Calculations on alpha-MgH2 in P42/mnm with HSE06 yield a volume of the conventional unit cell (Z = 2) of 60.36 Å³. Calculations on ZrSnSi in C2/c with r2SCAN yield a volume of the conventional unit cell of 237.6 Å³ and a number of atoms in the cell of 12. Calculations on Hf2O6Sn in P-3m1, no. 164 with r2SCAN yield a cell volume of 96.61 Å³ and a number of formula units Z of 1. With MACE-MPA-0 (machine-learned potential), we obtain for Cu2SnS2Te in Imm2 a unit-cell volume of 278.5 Å³ and a number of atoms in the cell of 12. With r2SCAN+rVV10, we obtain for Au3K2RbSb2 in R-3m, no. 166 a conventional cell volume (hexagonal axes, Z = 3) of 722.4 Å³. With PBEsol, we obtain for AgInIrMg in P-42m, no. 111 a conventional cell volume of 268.5 Å³ and a number of formula units Z of 4. With vdW-DF-cx, we obtain for CaZnAl in P4/nmm a cell volume V of 133.4 Å³ and a number of formula units Z of 2. Calculations on CoIn2LaNi8 in P4/mbm, no. 127 with PBE yield a unit cell volume (24 atoms) of 337.0 Å³.